Calculated properties

r²SCAN predicts that Si_{Te} in a-TeO2 (mean over sites, Fermi level at the valence band's top, against Si and trigonal Te) (remark: the same calculation in HSE06 failed its lab check; a learned potential made the glass) has an E_f (q = +1) of -5.52 eV, an E_f (q = 0) of -5.28 eV, an E_f (q = -1) of -2.88 eV and an E_f (q = -2) of -1.23 eV.
r²SCAN gives B on Al's site in amorphous Zr2Al2O7 (mean over sites, Fermi level at the valence band's top, against α-rhombohedral B and fcc Al) (remark: the same calculation in HSE06 failed its lab check; a learned potential made the glass) an E_f (q = +1) of 1.91 eV, an E_f (q = 0) of 2.21 eV and an E_f (q = -1) of 6.02 eV.